* InGa$_2$P$_2$As [Imm2]: r2SCAN meta-GGA volume of the unit cell 273.0 Å³, number of atoms in the cell 12
* WMoIrCu [Pmm2]: rVV10 unit cell volume (Z = 1) 59.91 Å³
* Li7Fe7Mo2O16 [C2/m]: r2SCAN+U unit cell volume 610.6 Å³, number of atoms in the cell 64
* BeZn$_3$S$_3$Se [R3m]: r2SCAN meta-GGA unit cell volume (hexagonal axes) 457.2 Å³, number of formula units Z 3
* Y$_3$In$_2$Al$_2$GaN$_8$ [Cm]: PET-OMAD-S (machine-learned potential) cell volume V 380.0 Å³, number of atoms in the cell 32, volume per atom 11.88 Å³
* BaCaCuAg [Amm2]: r2SCAN+SOC unit-cell volume 239.3 Å³, number of atoms in the cell 8
* Hf$_2$Zr$_2$C$_3$N [R$\bar{3}$m]: GGA-PBE unit cell volume (hexagonal axes, Z = 3) 302.8 Å³, volume per atom 12.62 Å³
* Pb$_2$SnTiO$_6$ [P4/mmm]: MACE-MPA-0 (machine-learned potential) unit cell volume (Z = 1) 132.4 Å³
* Pa2UBi [P4/mmm]: r2SCAN meta-GGA conventional cell volume 100.0 Å³, number of atoms in the cell 4
* BaSrLa$_2$Au$_8$ [Immm]: PET-MAD-S 1.6 (machine-learned potential) unit cell volume 615.3 Å³, number of atoms in the cell 24
* Cu2ZrTe3 [C2/m]: r2SCAN+rVV10 volume of the conventional unit cell 596.2 Å³, number of formula units Z 4
* Nb2CoIr3 [R-3m]: GGA-PBEsol volume of the conventional unit cell (hexagonal axes) 266.9 Å³, number of formula units Z 3
* LaIrAs [I41md]: GGA-PBEsol volume of the conventional unit cell 258.7 Å³, number of atoms in the cell 12
* ZrTe$_2$ [P$\bar{3}$c1]: r2SCAN+D4 volume of the conventional unit cell 1404 Å³, number of atoms in the cell 42, volume per atom 33.43 Å³
* Fe$_4$AlGeSi$_4$ [P4/mmm]: r2SCAN meta-GGA unit cell volume 119.1 Å³, number of formula units Z 1
* RuCoPt2Al6 [P3m1, no. 156]: HSE12 cell volume V (Z = 1) 149.6 Å³, volume per atom 14.96 Å³
* rocksalt YAs [Fm$\bar{3}$m]: GGA-PBEsol unit cell volume 189.9 Å³, number of formula units Z 4
* NaMgZnBO$_3$Br$_2$ [R3]: vdW-DF-cx cell volume (hexagonal axes) 581.0 Å³, number of atoms in the cell 27
* OsC$_2$O$_2$I$_2$ [P$\bar{1}$]: r2SCAN+rVV10 volume of the conventional unit cell (14 atoms) 319.8 Å³
* Ca$_2$Bi$_2$Mg$_2$O$_9$ [P$\bar{3}$c1]: r2SCAN meta-GGA volume of the conventional unit cell 393.3 Å³, number of atoms in the cell 30
* Hf$_2$ZrSe [Cmcm]: r2SCAN meta-GGA conventional cell volume 323.8 Å³, number of formula units Z 4
* Zr$_3$TiSe$_8$ [Cmmm]: r2SCAN meta-GGA unit cell volume (24 atoms) 618.4 Å³
* Cd$_2$Zn$_2$Se$_3$S [Fmm2]: GGA-PBEsol volume of the conventional unit cell 777.9 Å³, number of atoms in the cell 32
* W$_3$Se$_3$S$_2$Te [Cm]: HSE06+D3 volume of the unit cell 364.1 Å³, number of atoms in the cell 18, volume per atom 20.23 Å³